Simulation summary

NaFeF6 (R-3) was studied in HSE06, where its magnetic moment equals 0.38 μ_B/atom.
orthorhombic V3SiN (#63) was studied in r2SCAN, where its magnetic moment equals 0.00 μ_B/atom.
Within r2SCAN, orthorhombic Sc2TeS2 (#70) is found to have a magnetic moment of 0.00 μ_B/atom.
tetragonal Rb2MnSnS4 (#82) was studied in r²SCAN+rVV10, where its magnetic moment equals 0.00 μ_B/atom.
Within r2SCAN, Mg2GdAg (I4/mmm) (at 4.5 GPa) is found to have a magnetic moment of 0.00 μ_B/atom.
Within HSE06, tetragonal FeMn5 (#123) (at the lattice parameters of FeNi5) (remark: doubtful: the cells may be in different spin or electronic states, so their differences needn't come from the stated change) is found to have a magnetic moment of 2.23 μ_B/atom.
triclinic Ca2LaRuO6 (#2) was studied in PBEsol (remark: not the ground state), where its magnetic moment equals 0.30 μ_B/atom.
orthorhombic Cu3Te2S (#63) was studied in HSE06, where its magnetic moment equals 0.00 μ_B/atom.
Within AM05, cubic MnRhPtIn (#216) is found to have a magnetic moment of 1.14 μ_B/atom.
Within r2SCAN, hexagonal Nb2Mn3Ru (#194) is found to have a magnetic moment of 0.00 μ_B/atom.
cubic ZrCo3 (#221) (at the lattice parameters of ZrIr3) was studied in PBEsol, where its magnetic moment equals 0.68 μ_B/atom.
monoclinic Pd3Pt5Se8 (#6) was studied in HSE06, where its magnetic moment equals 0.00 μ_B/atom.
Within r2SCAN, monoclinic Au2TaF3 (#6) is found to have a magnetic moment of 0.01 μ_B/atom.
Within r²SCAN+rVV10, orthorhombic Na2TaNbO4 (#51) is found to have a magnetic moment of 0.00 μ_B/atom.
orthorhombic NbCo2 (#71) was studied in SOGGA, where its magnetic moment equals 0.50 μ_B/atom.
trigonal Ti5Co7 (#164) was studied in r2SCAN, where its magnetic moment equals 0.00 μ_B/atom.